formula & symmetry & case & measured & theory & harmonic phonon specific heat C_ph at 298 K using the r2SCAN functional [J/(mol K)] \\
\hline
Cu4Zn3Al & Im-3m & - & - & r2SCAN, harmonic, at constant volume & 188.0 \\
Sb3TeSe3 & I-43m & - & - & r2SCAN+rVV10, harmonic, at constant volume & 170.8 \\
MoO2F & P3121 & - & - & r2SCAN+rVV10, harmonic, at constant volume & 75.6 \\
Ti8C2N3 & C2/m & element: Ti & - & r2SCAN, harmonic, at constant volume & 240 \\
LiThSnP3 & P-3m1 & - & - & r2SCAN+rVV10, harmonic, at constant volume & 135.0 \\
Ba3Ag4 & Immm & - & - & r2SCAN+rVV10, harmonic, at constant volume & 172.2 \\
platinum (Pt) & P63/mmc & - & Pt (Fm-3m): heat capacity = 26.5 J/(mol K) (298 K) & r2SCAN, harmonic, at constant volume & 24.3 \\
ScInSe2 & P63/mmc & - & - & r2SCAN+rVV10, harmonic, at constant volume & 96.0 \\
Sc3Ag4Zn2 & Cccm & - & - & r2SCAN+rVV10, harmonic, at constant volume & 215.1 \\
Li4Zn3In & P-4m2 & - & - & r2SCAN, harmonic, at constant volume & 179.2 \\
Sb2Te2S & R-3m & element: Sb & - & r2SCAN+rVV10, harmonic, at constant volume & 121.5 \\
Ge2O(BO3)2 & Cm & - & - & r2SCAN, harmonic, at constant volume & 166 \\